Calculated properties

Crystal  Symmetry  Functional  Result
Ag3BiCl7  Cm  rev-vdW-DF2  volume of the conventional unit cell (Z = 2) 584.3 Å³
rock-salt bismuth monoselenide  -  PBE+D4  unit cell volume (8 atoms) 223.9 Å³; volume per atom 27.98 Å³
NaMgSb  P63mc  DFT (r2SCAN)  conventional cell volume 154.7 Å³; number of formula units Z 2
YMO  P63cm  DFT-PBE  unit-cell volume 376.8 Å³; number of atoms in the cell 30
HfPtSi  Pnma  DFT-PBEsol  conventional cell volume (Z = 4) 189.4 Å³
Hf2N  P42/mnm  MACE-MPA-0 (machine-learned potential)  cell volume (6 atoms) 93.02 Å³
SnSi4C  Cm  PET-OMat-S (machine-learned potential)  unit-cell volume 228.5 Å³; number of formula units Z 2
KNaTiO3  C2/c  hybrid DFT (HSE06)  volume of the unit cell (Z = 4) 345.1 Å³; volume per atom 14.38 Å³
BaSrAg2Au2Sn2Se8  P2  hybrid DFT (HSE06)  cell volume V 464.1 Å³; number of formula units Z 1; volume per atom 29.01 Å³
Li2MgI4  I-4  r2SCAN+rVV10  cell volume 494.6 Å³; number of formula units Z 2
Zr2Cd  I4/mmm  DFT (LDA)  unit cell volume (Z = 2) 124.6 Å³
Ag7Ni3  C2/m  PET-OMat-S (machine-learned potential)  volume of the conventional unit cell 312.2 Å³; number of atoms in the cell 20; volume per atom 15.61 Å³
Al5N2AsSb2  R3m  PET-OMAD-S (machine-learned potential)  cell volume V (hexagonal axes) 525.5 Å³; number of formula units Z 3
BaMn2N2  I4/mmm  DFT (r2SCAN)  conventional cell volume (10 atoms) 145.5 Å³
W3CrO12  I4mm  DFT (r2SCAN)  conventional cell volume 438.9 Å³; number of formula units Z 2
V2TiO5  Cmcm  PET-OMat-S (machine-learned potential)  unit cell volume 381.9 Å³; number of formula units Z 4
B19 AuCd  Pmma  DFT (LDA)  unit-cell volume (Z = 2) 70.48 Å³
SrAuIn2Ge  I4mm  rVV10  conventional cell volume 262.5 Å³; number of formula units Z 2; volume per atom 26.25 Å³
NbRuNiAl  F-43m  rMS-RPBEl  cell volume V (Z = 4) 225.2 Å³; volume per atom 14.08 Å³
Ga2Al4AsBi5  P3m1  PET-OMAD-S (machine-learned potential)  volume of the unit cell 362.8 Å³; number of formula units Z 1
CaMgSb  I4/mmm  optB88-vdW  unit cell volume (Z = 4) 321.9 Å³
CaLaAuGa  F-43m  DFT-PBEsol  volume of the unit cell 393.3 Å³; number of atoms in the cell 16; volume per atom 24.58 Å³
CaInLaGa  F-43m  LAK  cell volume (Z = 4) 470.7 Å³
AuInSe2  R-3m  HISS  volume of the conventional unit cell (hexagonal axes) 264.0 Å³; number of atoms in the cell 12
Ni3Ag3Sn2  R-3m  MACE-MPA-0 (machine-learned potential)  unit cell volume (hexagonal axes, Z = 3) 398.0 Å³
Ge7C  Cm  DFT (LDA)  cell volume (Z = 2) 302.7 Å³; volume per atom 18.92 Å³
hcp indium  -  DFT-PBEsol  unit cell volume (2 atoms) 51.38 Å³; volume per atom 25.69 Å³
Rh3Ge  I4/mcm  DFT (r2SCAN)  unit cell volume (16 atoms) 222.4 Å³
AgTlS  P-6m2  MACE-MPA-0 (machine-learned potential)  unit-cell volume (Z = 1) 77.29 Å³
TiIr3Al2  P-3m1  DFT (r2SCAN)  volume of the conventional unit cell 84.24 Å³; number of formula units Z 1; volume per atom 14.04 Å³
Hg2TiO4  I4/mmm  DFT-PBE  unit cell volume (14 atoms) 183.5 Å³
tellurium  P-3m1  DFT (r2SCAN)  volume of the unit cell 104.7 Å³; number of atoms in the cell 3